Computed values

According to r2SCAN+rVV10 with HSE06 band edges, Zn vacancy in Cd2ZnTe2Se in Cmc21 (remark: further charges may be stable) has a charge-state transition level (1-/2-) referenced to the VBM of 0.72 eV and a charge-state transition level (1-/2-) under the CBM of 1.03 eV.
According to r2SCAN meta-GGA, monoclinic Pd₈TeSe₂ in #12 has a cell volume per atom of 16.8 A^3/atom.
According to r2SCAN+rVV10 shifted to the HSE06 gap, Sr2ZrSe4 in Pbam has a na(589 nm) of 2.80, a refractive index n along [010] at λ = 589 nm of 2.85 and a c-axis refractive index at 589 nm of 3.34.
At the HSE06 hybrid DFT level, orthorhombic Mn₄Fe₂Pb₃Ge₃ in #47 (superlattice period 1 + 1) shows a D(E) averaged from about 0.4 eV below to about 0.4 eV above EF of 0.341 states/eV per atom, a spin polarisation in the vicinity of the Fermi level of 0.32 % and a largest local magnetic moment (spin contribution) of 3.588 μ_B.